Simulation summary

According to DFT-r2SCAN, YCu4Al2 (I4/mmm) (remark: metallic, and in good metals electrons carry most of the heat) has a κe (Wiedemann–Franz, 300 K) of 49 W/mK, a B/G of 2.02, a compressional wave velocity of 5.58 km/s, a S-wave velocity VS of 3.05 km/s, an average elastic wave velocity vm of 3.40 km/s, a Debye temperature TD of 413 K and a minimum lattice contribution to the thermal conductivity of 1.1 W/mK.

At the r2SCAN+rVV10 level, the palladium bismuth selenide Pd₅BiSe₂ (I4/mmm) (remark: metallic, and in good metals electrons carry most of the heat) shows a r²SCAN Wiedemann-Franz electronic thermal conductivity κel at 300 K of 18 W/mK, a B/G of 2.51, a compressional wave velocity of 2.75 km/s, a S-wave velocity VS of 1.40 km/s, an average elastic wave velocity vm of 1.57 km/s, a Debye temperature TD of 176 K and a minimum lattice contribution to the thermal conductivity of 0.44 W/mK.

At the DFT-r2SCAN level, the magnesium titanium carbide MgTi₃C (Pm3̄m) (remark: metallic, and in good metals electrons carry most of the heat) shows a κe (Wiedemann–Franz, 300 K) of 22 W/mK, a B/G of 1.32, a compressional wave velocity of 8.49 km/s, a S-wave velocity VS of 5.21 km/s, an average elastic wave velocity vm of 5.75 km/s, a Debye temperature TD of 690 K and a minimum lattice contribution to the thermal conductivity of 1.7 W/mK.

At the DFT-r2SCAN level, the La-Pd-Ga compound LaPd₂Ga₃ (P6/mmm) (remark: metallic, and in good metals electrons carry most of the heat) shows a κe (Wiedemann–Franz, 300 K) of 39 W/mK, a B/G of 2.24, a compressional wave velocity of 4.61 km/s, a S-wave velocity VS of 2.44 km/s, an average elastic wave velocity vm of 2.73 km/s, a Debye temperature TD of 308 K and a minimum lattice contribution to the thermal conductivity of 0.76 W/mK.

According to DFT-r2SCAN, HfSiSe (hafnium silicon selenide) (P4/nmm) (remark: metallic, and in good metals electrons carry most of the heat) has a κe (Wiedemann–Franz, 300 K) of 50 W/mK, a B/G of 1.13, a compressional wave velocity of 3.65 km/s, a S-wave velocity VS of 2.33 km/s, an average elastic wave velocity vm of 2.56 km/s, a Debye temperature TD of 284 K and a minimum lattice contribution to the thermal conductivity of 0.64 W/mK.

According to DFT-r2SCAN, the zirconium gold aluminum nitride Zr₄AuAlN₂ (P6̄m2) (remark: metallic, and in good metals electrons carry most of the heat) has a κe (Wiedemann–Franz, 300 K) of 19 W/mK, a B/G of 1.88, a compressional wave velocity of 5.93 km/s, a S-wave velocity VS of 3.30 km/s, an average elastic wave velocity vm of 3.68 km/s, a Debye temperature TD of 430 K and a minimum lattice contribution to the thermal conductivity of 1.1 W/mK.

At the DFT-r2SCAN level, the Sc-Ti-Rh compound Sc₂TiRh₃ (P4/mmm) (remark: metallic, and in good metals electrons carry most of the heat) shows a κe (Wiedemann–Franz, 300 K) of 25 W/mK, a B/G of 3.26, a compressional wave velocity of 5.38 km/s, a S-wave velocity VS of 2.51 km/s, an average elastic wave velocity vm of 2.83 km/s, a Debye temperature TD of 334 K and a minimum lattice contribution to the thermal conductivity of 0.91 W/mK.

At the DFT-r2SCAN level, the scandium tungsten carbide ScWC₂ (R3̄m) (remark: metallic, and in good metals electrons carry most of the heat) shows a κe (Wiedemann–Franz, 300 K) of 10 W/mK, a B/G of 1.37, a compressional wave velocity of 7.51 km/s, a S-wave velocity VS of 4.56 km/s, an average elastic wave velocity vm of 5.04 km/s, a Debye temperature TD of 673 K and a minimum lattice contribution to the thermal conductivity of 1.9 W/mK.

According to DFT-r2SCAN, the V-W compound V₄W (R3̄m) (remark: metallic, and in good metals electrons carry most of the heat) has a κe (Wiedemann–Franz, 300 K) of 33 W/mK, a B/G of 3.22, a compressional wave velocity of 5.31 km/s, a S-wave velocity VS of 2.49 km/s, an average elastic wave velocity vm of 2.80 km/s, a Debye temperature TD of 348 K and a minimum lattice contribution to the thermal conductivity of 0.99 W/mK.

According to DFT-r2SCAN, Nb2Te2Se (C2/m) (remark: metallic, and in good metals electrons carry most of the heat) has a κe (Wiedemann–Franz, 300 K) of 4.3 W/mK, a B/G of 1.34, a compressional wave velocity of 3.72 km/s, a S-wave velocity VS of 2.27 km/s, an average elastic wave velocity vm of 2.51 km/s, a Debye temperature TD of 260 K and a minimum lattice contribution to the thermal conductivity of 0.56 W/mK.

At the DFT-r2SCAN level, the Ti-Pd-Al compound Ti₆Pd₇Al₁₆ (Fm3̄m) (remark: metallic, and in good metals electrons carry most of the heat) shows a κe (Wiedemann–Franz, 300 K) of 9.0 W/mK, a B/G of 1.80, a compressional wave velocity of 6.62 km/s, a S-wave velocity VS of 3.74 km/s, an average elastic wave velocity vm of 4.16 km/s, a Debye temperature TD of 497 K and a minimum lattice contribution to the thermal conductivity of 1.3 W/mK.